Calculated properties

## TaTi2C2Si (space group P3m1)
PBEsol results
cell volume V (Z = 2): 144.7 Å³

## wurtzite CdS
PBEsol results
cell volume V: 99.27 Å³
number of atoms in the cell: 4

## MgGdGa (space group P-62m)
MACE-MPA-0 (machine-learned potential) results
cell volume V: 208.7 Å³
number of formula units Z: 3

## YSc4N5 (space group I4/m)
r²SCAN results
cell volume V (20 atoms): 242.8 Å³